Calculated properties

* rhombohedral KYTe₂ (space group R-3m): r2SCAN+rVV10 unit cell volume (hexagonal axes) 420.6 Å³, number of atoms in the cell 12
* KRuO2F (space group I41/a): r2SCANh unit cell volume (40 atoms) 566.8 Å³, volume per atom 14.17 Å³
* trigonal In₃AlAs₂Sb₂ (space group P3m1): GGA-PBEsol unit cell volume 238.9 Å³, number of formula units Z 1
* tetragonal Cr₅NiPt₂N₂ (space group I4/mmm): r²SCAN unit cell volume 238.6 Å³, number of formula units Z 2
* zircon-type BNbO₄: MACE-MPA-0 (machine-learned potential) unit cell volume (24 atoms) 220.6 Å³
* cubic IrPb₂ (space group Fm-3m): HSE unit cell volume 287.4 Å³, number of atoms in the cell 12, volume per atom 23.95 Å³
* tetragonal Pd₉Ni₂Te (space group P4/mmm): GGA-PBEsol unit cell volume 174.8 Å³, number of formula units Z 1
* wurtzite CdTe: GGA-PBEsol unit cell volume (Z = 2) 137.5 Å³
* tetragonal CuGa₂S₄ (space group I-4): GGA-PBEsol unit cell volume 273.1 Å³, number of atoms in the cell 14
* tetragonal CaZnPtGe₂ (space group I-4m2): r²SCAN unit cell volume (10 atoms) 185.6 Å³
* hexagonal ScRbO₂ (space group P6₃/mmc): optB88-vdW unit cell volume (Z = 2) 133.3 Å³
* Li2O (space group P42/mnm): vdW-DF-C09 unit cell volume 58.95 Å³, number of formula units Z 2
* In2SnTe2Se2 (space group P-3m1): r2SCAN+rVV10 unit cell volume (Z = 1) 234.7 Å³, volume per atom 33.53 Å³
* trigonal CsYMnBr₆ (space group P312): r²SCAN unit cell volume (9 atoms) 358.8 Å³
* SiC (space group P63/mmc): GGA-PBE unit cell volume 33.87 Å³, number of atoms in the cell 4, volume per atom 8.468 Å³
* CoAgAl (space group P3m1): HSE (remark: doubtful) unit cell volume 91.75 Å³, number of atoms in the cell 6
* orthorhombic In₂GaSb₃ (space group Imm2): GGA-PBEsol unit cell volume (Z = 2) 387.2 Å³
* AcPuO5H (space group C2/c): r²SCAN unit cell volume (Z = 4) 457.6 Å³
* Co4N (space group Pm-3m): r²SCAN unit cell volume 50.85 Å³, number of atoms in the cell 5
* rhombohedral SnSi₈C (space group R3m): GFN1-xTB (tight binding) unit cell volume (hexagonal axes, 30 atoms) 616.5 Å³
* orthorhombic KBi(C₂O₄)₂·5H₂O (space group Fdd2): r2SCAN+rVV10 unit cell volume 2380 Å³, number of atoms in the cell 232, volume per atom 10.26 Å³
* zincblende GaP (space group F-43m): MS2 unit cell volume 162.6 Å³, number of formula units Z 4
* Lu2SSe2 (space group C2): GGA-PBEsol (remark: doubtful: it relaxed to a cell whose proportions differ from the given one's by over 8%) unit cell volume 507.3 Å³, number of atoms in the cell 20
* tetragonal Ge (space group P4₃2₁2): GGA-PBEsol unit cell volume 244.2 Å³, number of atoms in the cell 12
* BaSrI4 (space group P21/m): r²SCAN unit cell volume 501.4 Å³, number of formula units Z 2, volume per atom 41.78 Å³
* hexagonal LuZn₂PS₂ (space group P6₃mc): r2SCAN+rVV10 unit cell volume (Z = 2) 240.5 Å³
* orthorhombic LaCrO₃ (space group Imma): r2SCAN+U unit cell volume 235.2 Å³, number of formula units Z 4
* Ga8As7Sb (space group I-42m): MACE-MPA-0 (machine-learned potential) unit cell volume (32 atoms) 779.3 Å³
* triclinic YTaIBr₇ (space group P1): optB88-vdW unit cell volume 331.2 Å³, number of atoms in the cell 10, volume per atom 33.12 Å³
* monoclinic Ba₇Sb₄O (space group C2/m): SevenNet-l3i5 (machine-learned potential) unit cell volume (24 atoms) 1070 Å³, volume per atom 44.57 Å³
* orthorhombic Hg₃Cd₂ZnP₁₂ (space group C222₁): r2SCAN+rVV10 unit cell volume (Z = 4) 1544 Å³
* tetragonal Nb₇Pt (space group I4/mmm): MACE-MPA-0 (machine-learned potential) unit cell volume (Z = 2) 284.1 Å³, volume per atom 17.75 Å³